First-principles data

Formula  Symmetry  Theory  Result
orthorhombic Ga2Al3N5  Imm2  PBEsol  unit cell volume 216.6 Å³; number of formula units Z 2
monoclinic La2Cu7In3  P2/m  r2SCAN  volume of the unit cell 220.0 Å³; number of atoms in the cell 12
NiGaF6  P-1  r2SCANh  cell volume 87.60 Å³; number of formula units Z 1
Pt2InAs  P-6m2  PBEsol  volume of the conventional unit cell (4 atoms) 74.80 Å³
SnCu  R-3m  vdW-DF-cx  conventional cell volume (hexagonal axes) 110.5 Å³; number of atoms in the cell 6
tetragonal HfTi2N3  I4/mmm  MACE-MPA-0 (machine-learned potential)  unit cell volume (12 atoms) 125.3 Å³; volume per atom 10.45 Å³
hexagonal Hf3Ir3GaGe2  P-62m  r2SCAN  unit cell volume (9 atoms) 147.2 Å³
hexagonal LaAgO2  P6_3/mmc  SevenNet-0 (machine-learned potential)  unit-cell volume (Z = 2) 158.5 Å³; volume per atom 19.81 Å³
Nb3C2As  P63/mmc  r2SCAN  volume of the unit cell 159.5 Å³; number of formula units Z 2; volume per atom 13.29 Å³
rhombohedral BaBi2Ga2O7  R32  MACE-MPA-0 (machine-learned potential)  conventional cell volume (hexagonal axes, Z = 3) 700.3 Å³
NaSrCd2GeBi  P21/m  r2SCAN+rVV10  unit cell volume (12 atoms) 317.0 Å³; volume per atom 26.42 Å³
tetragonal Fe2Co2RhIr3  P4mm  r2SCAN  unit cell volume (8 atoms) 102.3 Å³; volume per atom 12.79 Å³
tetragonal HfZr3W4N4  I4mm  r2SCAN+SOC  volume of the unit cell 322.8 Å³; number of formula units Z 2
hexagonal GdCl3  -  r2SCAN  unit cell volume (8 atoms) 196.4 Å³
hexagonal Hf3B4C  P6_3/mmc  r2SCAN  unit cell volume 168.6 Å³; number of atoms in the cell 16
orthorhombic Cs2AgNbSe4  Fddd  r2SCAN+rVV10  unit-cell volume (64 atoms) 2205 Å³